Computed values

Crystal; Theory; Result
2D heterostructure PtTeS/W0.25Mo0.75S2; r2SCAN+rVV10 with HSE06 band edges; conduction band offset E_c(PtTeS) − E_c(W0.25Mo0.75S2) -1.12 eV
2D heterostructure W0.25Mo0.75S2/SnSe2; r2SCAN+rVV10 with HSE06 band edges; conduction band offset E_c(W0.25Mo0.75S2) − E_c(SnSe2) 0.963 eV